r2SCAN gives CrFeNi2 (I-4m2) a first-neighbor distance r(Cr–Ni) of 2.52 Å and a first-neighbor distance r(Fe–Ni) of 2.52 Å.
r2SCAN+rVV10 predicts that Cs3Nb2Br9 (P6_3/mmc) has a first-neighbor distance r(Nb–Br) of 2.61 Å and a first-neighbor distance r(Cs–Br) of 3.65 Å.
r2SCAN+rVV10 gives CrPSeS3 (C2/m) a first-neighbor distance r(P–S) of 2.02 Å, a first-neighbor distance r(P–Se) of 2.26 Å and a first-neighbor distance r(Cr–S) of 2.39 Å.
r2SCAN predicts that CoRh7 (Fm-3m) has a first-neighbor distance r(Co–Rh) of 2.67 Å and a closest Rh–Rh contact distance of 2.67 Å.
r2SCAN predicts that Y3Ag4SnS8 (R-3m) has a first-neighbor distance r(Sn–S) of 2.73 Å, a first-neighbor distance r(Y–S) of 2.74 Å and a first-neighbor distance r(Ag–S) of 2.79 Å.
r2SCAN predicts that Na2ErBiS4 (P2/m) has a first-neighbor distance r(Er–S) of 2.73 Å, a first-neighbor distance r(Bi–S) of 2.81 Å and a first-neighbor distance r(Na–S) of 2.88 Å.
r2SCAN+rVV10 gives K4BeP2 (R-3m) a first-neighbor distance r(Be–P) of 1.98 Å and a first-neighbor distance r(K–P) of 3.24 Å.
r2SCAN gives Ga2SiF6 (Pnnm) a first-neighbor distance r(Si–F) of 1.70 Å and a first-neighbor distance r(Ga–F) of 2.28 Å.
r2SCAN gives Li4Sc3AlSe8 (R-3m) a first-neighbor distance r(Al–Se) of 2.61 Å, a first-neighbor distance r(Sc–Se) of 2.69 Å and a first-neighbor distance r(Li–Se) of 2.75 Å.
r2SCAN+rVV10 predicts that Ba3CeZrS6 (R-3c) has a first-neighbor distance r(Zr–S) of 2.61 Å, a first-neighbor distance r(Ce–S) of 2.86 Å and a first-neighbor distance r(Ba–S) of 3.14 Å.
r2SCAN predicts that Eu6SbO12 (R-3) has a first-neighbor distance r(Sb–O) of 2.01 Å and a first-neighbor distance r(Eu–O) of 2.22 Å.
r2SCAN gives YAlGeO5 (C2/c) a first-neighbor distance r(Ge–O) of 1.75 Å, a first-neighbor distance r(Al–O) of 1.82 Å and a first-neighbor distance r(Y–O) of 2.16 Å.
r2SCAN+rVV10 gives antiperovskite Pr3InN (Pm-3m) a first-neighbor distance r(Pr–N) of 2.53 Å and a first-neighbor distance r(Pr–In) of 3.58 Å.
r2SCAN gives ordered TiGa1.5Al0.5 (Cmmm) a closest Ga–Ga contact distance of 2.65 Å, a first-neighbor distance r(Ti–Ga) of 2.68 Å and a first-neighbor distance r(Ti–Al) of 2.73 Å.
r2SCAN predicts that IrCu2Ga8 (C2/m) has a closest Ga–Ga contact distance of 2.43 Å, a first-neighbor distance r(Ir–Ga) of 2.49 Å and a first-neighbor distance r(Cu–Ga) of 2.61 Å.
r2SCAN predicts that CsAuHg (Pmma) has a closest Au–Au contact distance of 2.69 Å, a first-neighbor distance r(Au–Hg) of 3.00 Å and a first-neighbor distance r(Cs–Au) of 3.61 Å.